Compound, Space group, Case, Functional, Relative weight of four-phonon processes in the scattering of heat-conducting phonons at 300 K (r2SCAN Boltzmann transport) [%], "Mean free path above which phonons carry half of the heat at 300 K (Boltzmann transport, r²SCAN) [nm]"
CrGeS3, R-3, temperature: 300, r²SCAN+rVV10, 3.6, 151.8
Cu4InB6Se6, R-3, temperature: 300, r2SCAN, 9.8, 25.6